Q: What does MACE-MPA-0 (machine-learned potential) give for rhombohedral SnAl2PbO6 (R3)?
A: The volume of the conventional unit cell (hexagonal axes) is 341.0 Å³ and the number of atoms in the cell is 30.